DFT results

crystal, functional, result
Im-3m V(100) on Cmcm HfSi2(021), r2SCAN+rVV10, work of separation 4.07 J/m²; shortest distance across 2.33 Å; contact potential -1.07 eV
Ca3Ti2O7(100) (Cmc2_1)/HoN(100) (Fm-3m) junction, r2SCAN+rVV10, work of separation 0.96 J/m²; shortest distance across 2.30 Å; interface dipole -1.04 eV
Pbca HfO2(011) on I-42d CuAlS2(101), r2SCAN+rVV10, work of separation 1.90 J/m²; shortest distance across 1.84 Å; interface dipole -2.19 eV
Fd-3m PrPt2(111) on P-6m2 WN(0001), r2SCAN+rVV10, work of separation 4.50 J/m²; shortest distance across 2.08 Å; contact potential -3.59 eV